Formula & Space group & Case & Theory & Remark & Result \\
\hline
barium hexafluorogermanate & R$\bar{3}$m & substitutional potassium on the barium site ($\mathrm{K_{Ba}}$), in the growth that favours it most & r2SCAN with HSE06 band edges & further charges may be stable & defect formation energy of the 0 charge state for E$_{F}$ at the valence band edge 0.97 eV; defect formation energy of the -1 charge state for E$_{F}$ at the valence band edge 3.00 eV \\
ZnInPS & R3m & Er on In's site, in the growth that favours it most & r2SCAN with HSE06 band edges & - & defect formation energy of the 0 charge state for E$_{F}$ at the valence band edge 1.54 eV \\
Ca$_{4}$Ta$_{2}$O$_{9}$ & P2$_{1}$/c & vacant tantalum site ($\mathrm{Va_{Ta}}$), site 4e at 0.17 0.51 0.34, in the growth that favours it most & r2SCAN with HSE06 band edges & - & defect formation energy of the -4 charge state for E$_{F}$ at the valence band edge 15.95 eV; defect formation energy of the -5 charge state for E$_{F}$ at the valence band edge 18.71 eV \\
BaTe3 & P-421m & F on Te's site, site 4e at 0.2 0.7 0.5, in the growth that favours it most & r2SCAN+rVV10 with HSE06 band edges & - & defect formation energy of the +1 charge state for E$_{F}$ at the valence band edge 1.14 eV; defect formation energy of the 0 charge state for E$_{F}$ at the valence band edge 1.66 eV; defect formation energy of the -1 charge state for E$_{F}$ at the valence band edge 2.21 eV \\
orthorhombic silicon diphosphide & Pbam & substitutional germanium on the phosphorus site ($\mathrm{Ge_{P}}$), site 4h at 0.11 0.61 0.5, in the growth that favours it most & r2SCAN+rVV10 with HSE06 band edges & further charges may be stable & defect formation energy of the 0 charge state for E$_{F}$ at the valence band edge 0.80 eV; defect formation energy of the -1 charge state for E$_{F}$ at the valence band edge 1.71 eV \\
Bi$_{3}$In$_{5}$S$_{12}$ & C2/m & substitutional praseodymium on the bismuth site ($\mathrm{Pr_{Bi}}$), site 4i at 0.32 0 0.77, in the growth that favours it most & r2SCAN with HSE06 band edges & - & defect formation energy of the +2 charge state for E$_{F}$ at the valence band edge -1.24 eV; defect formation energy of the +1 charge state for E$_{F}$ at the valence band edge -0.16 eV; defect formation energy of the 0 charge state for E$_{F}$ at the valence band edge 0.01 eV \\
Cd$_{2}$(SO$_{4}$)(OH)$_{2}$ & C2/c & lithium at an interstitial site ($\mathrm{Li_{i}}$), in the growth that favours it most & r2SCAN with HSE06 band edges & further charges may be stable & defect formation energy of the +1 charge state for E$_{F}$ at the valence band edge -1.83 eV \\
α-bismuth tantalate & - & substitutional tin on the bismuth site ($\mathrm{Sn_{Bi}}$), in the growth that favours it most & r2SCAN with HSE06 band edges & further charges may be stable & defect formation energy of the +1 charge state for E$_{F}$ at the valence band edge -0.67 eV; defect formation energy of the 0 charge state for E$_{F}$ at the valence band edge 1.39 eV; defect formation energy of the -1 charge state for E$_{F}$ at the valence band edge 3.27 eV \\
Mg$_{5}$Se$_{4}$S & Immm & substitutional fluorine on the selenium site ($\mathrm{F_{Se}}$), site 4j at 0.5 0 0.3, in the growth that favours it most & r2SCAN with HSE06 band edges & - & defect formation energy of the +1 charge state for E$_{F}$ at the valence band edge -1.02 eV; defect formation energy of the 0 charge state for E$_{F}$ at the valence band edge 1.66 eV; defect formation energy of the -1 charge state for E$_{F}$ at the valence band edge 4.99 eV \\
PbSb2O6-type CaSb2O6 & P-31m & N on O's site, in the growth that favours it most & r2SCAN with HSE06 band edges & further charges may be stable & defect formation energy of the 0 charge state for E$_{F}$ at the valence band edge 3.52 eV; defect formation energy of the -1 charge state for E$_{F}$ at the valence band edge 6.61 eV \\
scandium oxysulfide & P6$_{3}$/mmc & native oxygen interstitial ($\mathrm{O_{i}}$), in the growth that favours it most & r2SCAN with HSE06 band edges & further charges may be stable & defect formation energy of the 0 charge state for E$_{F}$ at the valence band edge 2.38 eV; defect formation energy of the -2 charge state for E$_{F}$ at the valence band edge 5.02 eV \\
reidite (zirconium silicate) & I4$_{1}$/a & substitutional chlorine on the oxygen site ($\mathrm{Cl_{O}}$), in the growth that favours it most & r2SCAN with HSE06 band edges & further charges may be stable & defect formation energy of the +1 charge state for E$_{F}$ at the valence band edge -1.29 eV; defect formation energy of the 0 charge state for E$_{F}$ at the valence band edge 3.67 eV \\
YAg2GaS4 & P1 & F on S's site, site 1a at 0.88 0.36 0.27, in the growth that favours it most & r2SCAN with HSE06 band edges & - & defect formation energy of the +1 charge state for E$_{F}$ at the valence band edge 0.42 eV; defect formation energy of the -1 charge state for E$_{F}$ at the valence band edge 3.00 eV \\
half-Heusler VRuSb & F-43m & Se on Sb's site, in the growth that favours it most & r2SCAN with HSE06 band edges & further charges may be stable & defect formation energy of the +1 charge state for E$_{F}$ at the valence band edge 0.86 eV; defect formation energy of the -1 charge state for E$_{F}$ at the valence band edge 3.72 eV \\
MgCdZn$_{2}$Se$_{4}$ & I$\bar{4}$2m & substitutional aluminum on the magnesium site ($\mathrm{Al_{Mg}}$), in the growth that favours it most & r2SCAN+rVV10 with HSE06 band edges & - & defect formation energy of the +1 charge state for E$_{F}$ at the valence band edge -1.65 eV; defect formation energy of the 0 charge state for E$_{F}$ at the valence band edge 0.75 eV \\
zinc blende gallium phosphide & - & substitutional nickel on the gallium site ($\mathrm{Ni_{Ga}}$), in the growth that favours it most & r2SCAN with HSE06 band edges & further charges may be stable & defect formation energy of the 0 charge state for E$_{F}$ at the valence band edge 1.67 eV; defect formation energy of the -1 charge state for E$_{F}$ at the valence band edge 2.33 eV; defect formation energy of the -2 charge state for E$_{F}$ at the valence band edge 3.96 eV; defect formation energy of the -3 charge state for E$_{F}$ at the valence band edge 6.20 eV \\
SrAgSF & P4/nmm & antisite silver on the strontium sublattice ($\mathrm{Ag_{Sr}}$), in the growth that favours it most & r2SCAN with HSE06 band edges & The perfect crystal gains by a distortion that a defect or a carrier set off in another calculation, so it is probably unstable at 0 K, and these numbers are for the undistorted form & defect formation energy of the 0 charge state for E$_{F}$ at the valence band edge 2.47 eV; defect formation energy of the -1 charge state for E$_{F}$ at the valence band edge 2.52 eV \\
Mg$_{2}$Te$_{2}$O$_{7}$ & Cm & substitutional chlorine on the oxygen site ($\mathrm{Cl_{O}}$), site 4b at 0.39 0.19 0.68, in equilibrium with the phases into which the crystal would decompose & r2SCAN with HSE06 band edges & - & defect formation energy of the +1 charge state for E$_{F}$ at the valence band edge -0.11 eV; defect formation energy of the 0 charge state for E$_{F}$ at the valence band edge 2.45 eV; defect formation energy of the -1 charge state for E$_{F}$ at the valence band edge 4.65 eV \\
Be$_{2}$GeSiAs$_{4}$ & I$\bar{4}$ & vacant germanium site ($\mathrm{Va_{Ge}}$), in the growth that favours it most & r2SCAN with HSE06 band edges & - & defect formation energy of the +2 charge state for E$_{F}$ at the valence band edge 2.27 eV; defect formation energy of the +1 charge state for E$_{F}$ at the valence band edge 2.15 eV; defect formation energy of the 0 charge state for E$_{F}$ at the valence band edge 2.51 eV; defect formation energy of the -1 charge state for E$_{F}$ at the valence band edge 3.78 eV; defect formation energy of the -2 charge state for E$_{F}$ at the valence band edge 4.76 eV; defect formation energy of the -3 charge state for E$_{F}$ at the valence band edge 6.08 eV \\
ScInS$_{2}$ & R$\bar{3}$m & substitutional fluorine on the sulfur site ($\mathrm{F_{S}}$), in the growth that favours it most & r2SCAN with HSE06 band edges & - & defect formation energy of the +1 charge state for E$_{F}$ at the valence band edge 0.22 eV; defect formation energy of the 0 charge state for E$_{F}$ at the valence band edge 1.05 eV \\
PdB$_{2}$O$_{4}$ & I$\bar{4}$2d & substitutional nitrogen on the oxygen site ($\mathrm{N_{O}}$), site 16e at 0.07 0.66 0.25, in the growth that favours it most & r2SCAN with HSE06 band edges & - & defect formation energy of the +1 charge state for E$_{F}$ at the valence band edge 2.85 eV; defect formation energy of the 0 charge state for E$_{F}$ at the valence band edge 3.28 eV; defect formation energy of the -1 charge state for E$_{F}$ at the valence band edge 5.58 eV \\
stannite-type copper magnesium tin sulfide & - & vacant tin site ($\mathrm{Va_{Sn}}$), in the growth that favours it most & r2SCAN with HSE06 band edges & - & defect formation energy of the +2 charge state for E$_{F}$ at the valence band edge 3.04 eV; defect formation energy of the 0 charge state for E$_{F}$ at the valence band edge 4.19 eV; defect formation energy of the -1 charge state for E$_{F}$ at the valence band edge 4.32 eV; defect formation energy of the -2 charge state for E$_{F}$ at the valence band edge 5.67 eV; defect formation energy of the -3 charge state for E$_{F}$ at the valence band edge 7.54 eV \\
indium oxide & Pbcn & substitutional sulfur on the oxygen site ($\mathrm{S_{O}}$), site 8d at 0.15 0.39 0.4, in the growth that favours it most & r2SCAN with HSE06 band edges & further charges may be stable & defect formation energy of the +4 charge state for E$_{F}$ at the valence band edge -3.83 eV; defect formation energy of the 0 charge state for E$_{F}$ at the valence band edge 1.60 eV \\
LiSr$_{2}$(CN$_{2}$)Br$_{3}$ & Fd$\bar{3}$m & antisite lithium on the strontium sublattice ($\mathrm{Li_{Sr}}$), in the growth that favours it most & r2SCAN with HSE06 band edges & further charges may be stable & defect formation energy of the 0 charge state for E$_{F}$ at the valence band edge 2.71 eV; defect formation energy of the -1 charge state for E$_{F}$ at the valence band edge 3.82 eV \\